Computed values

double perovskite Ba2IrLaO6 (R-3, No. 148) by r²SCAN => energy above hull 0.0 meV/atom, cohesive energy 5.75 eV/atom, states at Fermi level 0.28 per eV per atom, unenhanced Sommerfeld coefficient 6.6 mJ/(mol K²), density 7.41 g/cm³, formation energy with spin-orbit coupling -2.550 eV/atom
HoNi2Si2 (I4/mmm, No. 139) by r²SCAN => energy above hull 0.0 meV/atom, states at Fermi level 0.60 per eV per atom, unenhanced Sommerfeld coefficient 7.05 mJ/(mol K²), density 7.70 g/cm³
FeZnZr2 (Cmmm, No. 65) by PBEsol+DMFT => electronic heat capacity coefficient γ 18.904 mJ/(mol K²)
Br8Cu2NiRb3 (P21/m, No. 11) by r2SCAN+U+rVV10 => energy above hull 58 meV/atom, states at Fermi level 0.30 per eV per atom, unenhanced Sommerfeld coefficient 9.9 mJ/(mol K²), density 4.20 g/cm³
KC8 (Fddd) by r²SCAN => energy above hull 0.0 meV/atom, cohesive energy 6.91 eV/atom, states at Fermi level 0.20 per eV per atom, unenhanced Sommerfeld coefficient 4.32 mJ/(mol K²), density 1.99 g/cm³; vs expt.: Sommerfeld coefficient 6.273 mJ/(mol K²) (low-temperature specific heat)
Sc4CoCu2Ga (R-3m) by PBEsol+DMFT => electronic heat capacity coefficient γ 10.272 mJ/(mol K²)
AgSbSe4Sn2 (P2/m, No. 10) by r2SCAN+rVV10 => energy above hull 51 meV/atom, cohesive energy 3.27 eV/atom, states at Fermi level 0.13 per eV per atom, unenhanced Sommerfeld coefficient 2.40 mJ/(mol K²), density 6.53 g/cm³, formation energy with spin-orbit coupling -0.301 eV/atom
C9Mo6Re2W (P-62m, No. 189) by r2SCAN, harmonic => ratio of the lowest phonon gap's upper edge to its lower (1 if there is no gap) by r2SCAN 1.43, zero-point energy by r2SCAN 81.3 meV per atom, vibrational entropy at 298 K by r2SCAN 252 J/(mol K)
Rh2TiZn (Fm-3m, No. 225) by PBEsol+DMFT => electronic heat capacity coefficient γ 1.392 mJ/(mol K²)
Ga (Immm) by PET-MAD, harmonic, on a structure that the potential relaxed and DFT didn't => ratio of the lowest phonon gap's upper edge to its lower (1 if there is no gap) by a learned potential 1.04, zero-point energy by a learned potential 25.2 meV per atom, vibrational entropy at 298 K by a learned potential 39.0 J/(mol K); vs expt.: Ga (I, Cmce): standard entropy 40.9 J/(mol K)
VMoSe2S2 (P-6m2) by r2SCAN+rVV10 => energy above hull 39 meV/atom, cohesive energy 4.64 eV/atom, states at Fermi level 0.21 per eV per atom, unenhanced Sommerfeld coefficient 3.00 mJ/(mol K²), density 5.33 g/cm³
RuTa (P4/mmm, No. 123) by PBEsol+DMFT => electronic heat capacity coefficient γ 4.990 mJ/(mol K²)